## Y₅FeAg₄ [P4/mmm]
PBEsol+DMFT results
electronic heat capacity coefficient γ: 31.03 mJ/(mol K²)

## MgTaRh₂ [Fm-3m]
PBEsol+DMFT results
electronic heat capacity coefficient γ: 7.620 mJ/(mol K²)

## MgLaNi2Si2 [P-3m1], (11-20) surface, 8.2 Å film
PBEsol+DMFT results
electronic heat capacity coefficient γ: 13.368 mJ/(mol K²)

## RuIrNi₄Al₂C [P4/mmm], +3.6% axial strain along [110] at fixed cross-section
PBEsol+DMFT results
electronic heat capacity coefficient γ: 16.803 mJ/(mol K²)

## (0001)-oriented RuRh surface [P-3m1], t_film = 17.1 Å
PBEsol+DMFT results
electronic heat capacity coefficient γ: 5.942 mJ/(mol K²)

## (110)-oriented Pt₂Ni₃ surface [I4/mmm], t_film = 7.6 Å
PBEsol+DMFT results
electronic heat capacity coefficient γ: 68.75 mJ/(mol K²)

## Fe₂Ir₃Zn [P4/mmm]
PBEsol+DMFT results
electronic heat capacity coefficient γ: 41.064 mJ/(mol K²)

## NiSbTe [P213], (001) surface, 6.3 Å film
PBEsol+DMFT results
electronic heat capacity coefficient γ: 8.349 mJ/(mol K²)

## D019 Fe₃Ga [P6₃/mmc], -2% (0001) biaxial strain
PBEsol+DMFT results
electronic heat capacity coefficient γ: 74.00 mJ/(mol K²)

## Ti2ZnO [Cmcm], (001) surface, 4.1 Å film
PBEsol+DMFT results
electronic heat capacity coefficient γ: 16.096 mJ/(mol K²)

## dinickel trisulfide (Ni2S3) [R-3m], at 4.5 GPa
PBEsol+DMFT results
electronic heat capacity coefficient γ: 5.095 mJ/(mol K²)

## TiCo₂Al₂ [I4/mmm], at 4 GPa
PBEsol+DMFT results
electronic heat capacity coefficient γ: 32.080 mJ/(mol K²)